Computed values

When Ni3Sn2Y (space group P-62m, No. 189) is calculated with r2SCAN, the magnetic moment per formula unit is 0.00 μB.
We ran PBEsol+SOC on PdCoNi4 (space group Pmmm) (remark: another spin order may be lower) and found that its magnetic moment per formula unit is 4.63 μB.
We ran PBEsol on Al3NiRu2U3 (space group P-62m, No. 189) (remark: other calculations of this phase find no net moment) and found that its total spin moment per formula unit is 4.48 μB.
When Mn3CoP3 (space group Cmcm) is calculated with r²SCAN+rVV10, the net moment per formula unit is 0.00 μB.
When NbPZr (space group P-62m, No. 189) is calculated with r2SCAN, the magnetic moment is 0.00 μB/formula unit.
We ran PBEsol on Co4N12P6S (space group I-43m, No. 217) (remark: not the ground state) and found that its total spin moment is 12.00 μB/formula unit.
We ran r2SCAN on CoS4Zn3 (space group I-42m, No. 121) and found that its magnetic moment per formula unit is 0.00 μB.
When HfVO3 (space group Pnma) is calculated with r²SCAN+U (remark: the magnetic order is undecided), the magnetic moment is 3.0 μB per formula unit.
When CuGaGe2P4 (space group Pc, No. 7) is calculated with r²SCAN+rVV10, the total magnetic moment per formula unit is 0.00 μB.
We ran r2SCAN on HfN4YZr2 (space group R3m, No. 160) and found that its magnetic moment is 0.00 μB/formula unit.
We ran r²SCAN+rVV10 on CuGaSTe (space group I212121, No. 24) and found that its total magnetization is 0.00 μB per formula unit.
We ran HSE06 on As2CaZn2 (space group P-3m1, No. 164) and found that its total spin moment per formula unit is 0.00 μB.